Task: estimate the r2SCAN result for CaAgSb (Pnma).
Answer: volume of the conventional unit cell (12 atoms) 299.6 Å³ and volume per atom 24.97 Å³

Q: What does r2SCAN give for Cd5Te4S (I-4)?
A: The volume of the unit cell (20 atoms) is 659.0 Å³.

Task: estimate the PBEsol result for monoclinic Fe-Ru-Co-Ni compound FeRu2Co5Ni2 (Cm, No. 8).
Answer: cell volume 219.7 Å³, number of formula units Z 2 and volume per atom 10.98 Å³

Task: estimate the HSE06 result for cubic Pb7CdTi8O24 (lead cadmium titanium oxide) (Pm-3m, No. 221).
Answer: unit cell volume 478.8 Å³ and number of formula units Z 1

Q: What does rigid-ion Morse (force field) give for Sr2TiSnO6 (C2/m) (remark: doubtful)?
A: The unit cell volume (20 atoms) is 254.7 Å³.

Q: What does WC give for trigonal La-Ga-Al compound LaGa3Al2 (P-3m1, No. 164)?
A: The unit cell volume (Z = 1) is 119.0 Å³.

Task: estimate the PET-OMat-S (machine-learned potential) result for Mg3AlCd3 (Cm).
Answer: volume of the unit cell (Z = 2) 300.2 Å³

Task: estimate the SevenNet-0 (machine-learned potential) result for monoclinic ordered Si0.5Ge0.5O2 (P2_1, No. 4).
Answer: volume of the unit cell 373.2 Å³ and number of atoms in the cell 24

Q: What does MACE-MPA-0 (machine-learned potential) give for rhombohedral ordered K0.5Na0.5Pd2O3 (R3m, No. 160)?
A: The unit cell volume (hexagonal axes) is 596.9 Å³ and the number of atoms in the cell is 36.

Task: estimate the r2SCAN result for tetragonal ordered Sr2.5Ca0.5Cd2 (P4/mmm, No. 123).
Answer: volume of the unit cell (10 atoms) 361.7 Å³ and volume per atom 36.17 Å³

Task: estimate the PBE+D3(BJ) result for hexagonal tungsten disulphide (P6_3/mmc, No. 194).
Answer: conventional cell volume 104.4 Å³ and number of atoms in the cell 6

Task: estimate the PET-MAD-S 1.6+D3(BJ) (machine-learned potential) result for Cs2PtF4Cl2 (I4/mmm).
Answer: volume of the conventional unit cell 398.6 Å³ and number of formula units Z 2

Q: What does r²SCAN+D4 give for cubic Sc-Pt-Bi compound ScPtBi (F-43m, No. 216)?
A: The volume of the conventional unit cell is 270.5 Å³ and the number of atoms in the cell is 12.

Q: What does MACE-MPA-0 (machine-learned potential) give for monoclinic YWO4 (yttrium tungsten oxide) (C2/c, No. 15)?
A: The volume of the conventional unit cell is 304.3 Å³ and the number of formula units Z is 4.

Q: What does r²SCAN+D3(BJ)+SOC give for LaYSb (P4/nmm)?
A: The volume of the conventional unit cell (Z = 2) is 185.4 Å³.

Q: What does PBE give for Ag3Cu2Cl5 (C2/m)?
A: The cell volume V (20 atoms) is 445.2 Å³.

Task: estimate the optB88-vdW result for InRhPdZn (F-43m).
Answer: volume of the unit cell (16 atoms) 252.3 Å³

Task: estimate the PBE result for zincite (zinc(II) oxide).
Answer: unit-cell volume 49.37 Å³ and number of atoms in the cell 4

Q: What does r²SCAN+rVV10 give for tetragonal PbEuTe2 (lead europium telluride) (P4/mmm, No. 123)?
A: The unit cell volume is 138.6 Å³, the number of formula units Z is 1 and the volume per atom is 34.64 Å³.

Task: estimate the PET-OMAD-S (machine-learned potential) result for cubic Ga4Bi3Sb (gallium bismuth antimonide) (P-43m, No. 215).
Answer: unit-cell volume 246.8 Å³, number of atoms in the cell 8 and volume per atom 30.85 Å³

Q: What does r2SCAN give for Mg3CdTe4 (Pm-3m)?
A: The unit cell volume is 214.8 Å³, the number of formula units Z is 1 and the volume per atom is 26.85 Å³.

Task: estimate the PBEsol result for tetragonal Ta-Mn-Rh compound TaMnRh2 (P4/mmm, No. 123).
Answer: cell volume 55.58 Å³ and number of atoms in the cell 4

Q: What does PET-OMAD-S (machine-learned potential) give for layered perovskite K2SrTa2O7?
A: The conventional cell volume (24 atoms) is 342.6 Å³ and the volume per atom is 14.28 Å³.

Q: What does SevenNet-0 (machine-learned potential) give for orthorhombic Mg2ZnGe (magnesium zinc germanide) (Cmcm, No. 63) (remark: doubtful: it relaxed to a cell whose proportions differ from the given one's by over 8%)?
A: The conventional cell volume (16 atoms) is 302.0 Å³.